DFT results

formula  symmetry  case  theory  result
wurtzite GaN  P63mc  Mg on Ga's site next to Mg on Ga's site  HSE06  μ_spin(q = -1) 1 μ_B; μ_spin(q = -2) 0 μ_B
4H-SiC  P63mc  Be-on-Si substitution next to a vanadium-on-Si substitution  HSE06  μ_spin(q = 0) 1 μ_B; μ_spin(q = -1) 0 μ_B; μ_spin(q = -2) 1 μ_B
alpha-Al2O3  R-3c  Mg_Al-Ti_Al associate  HSE06  μ_spin(q = +1) 1 μ_B; μ_spin(q = 0) 0 μ_B; μ_spin(q = -1) 1 μ_B; μ_spin(q = -2) 2 μ_B
hexagonal La2O3  P-3m1  N on O's site next to interstitial H  HSE06  μ_spin(q = 0) 0 μ_B; μ_spin(q = -2) 0 μ_B